Simulation summary

Ba3In2Sb4 (C2/m, No. 12) was studied in RPBE, where its conventional cell volume equals 705.8 Å³, its number of formula units Z equals 2 and its volume per atom equals 39.21 Å³.

Within DFT (r2SCAN), Hf4C3 (R-3m) is found to have a conventional cell volume (hexagonal axes) of 298.6 Å³ and a number of formula units Z of 3.

Gd2Au2GaP (P-6m2) was studied in SevenNet-0 (machine-learned potential), where its conventional cell volume (6 atoms) equals 128.8 Å³.

D022 TiAl3 (I4/mmm, No. 139) was studied in rVV10, where its conventional cell volume equals 126.8 Å³, its number of formula units Z equals 2 and its volume per atom equals 15.85 Å³.